Calculated properties

Within PBEsol, MgMoCl6 in R-3, no. 148 is found to have a lowest optical-branch frequency at the BZ center (negative for an imaginary mode) of 98.95 1/cm.